First-principles data

| formula | symmetry | theory | result |
|---|---|---|---|
| Ti<sub>4</sub>GeBi<sub>2</sub> | I4/mcm | r²SCAN | volume of the unit cell 556.9 Å³; number of formula units Z 4 |
| KIO4 | I41/a | RPBE | unit-cell volume (24 atoms) 507.8 Å³ |
| Hf4Te3Se | C2 | N12-SX | unit cell volume 354.8 Å³; number of atoms in the cell 16 |
| Ca2Fe2O5 | P-3m1 | r2SCAN+U | unit cell volume 114.8 Å³; number of atoms in the cell 9; volume per atom 12.75 Å³ |
| NaZr<sub>2</sub>CH<sub>2</sub> | P-3m1 | r2SCAN+rVV10 | conventional cell volume 83.22 Å³; number of formula units Z 1 |
| OsRuRe | Cmcm | r²SCAN | unit cell volume (48 atoms) 673.9 Å³; volume per atom 14.04 Å³ |
| GaSr<sub>2</sub>SiP | P2<sub>1</sub>/m | r²SCAN | conventional cell volume 282.2 Å³; number of atoms in the cell 10 |
| ordered Si<sub>0.5</sub>Sn<sub>0.25</sub>Ge<sub>0.25</sub> | Cc | GFN1-xTB (tight binding) | unit-cell volume 393.7 Å³; number of atoms in the cell 16 |